r²SCAN run on BaNi2Al5 in Immm finished: stiffness coefficient c11 = 162 GPa, stiffness coefficient c12 = 50.6 GPa, stiffness coefficient c13 = 23.9 GPa, stiffness coefficient c22 = 170 GPa, stiffness coefficient c23 = 46.7 GPa, stiffness coefficient c33 = 110 GPa
r2SCAN+U run on Cu(PF6)F in Imma finished: computed lowest direct bandgap = 3.42 eV
r²SCAN run on copper beryllium oxide (Cu2Be2O5) in P21 finished: mean atomic volume = 8.9 A^3/atom
the Wannier-Mott model (on r2SCAN's masses and permittivity) run on herzenbergite (tin monosulfide) (remark: by the Wannier-Mott model) finished: lowest singlet exciton binding energy based on G0W0 quasiparticle energies = 0.0107 eV